Calculated properties

r²SCAN predicts that Rb2CaHf3O8 [R-3m] has an E_form of -3.2 eV atom⁻¹.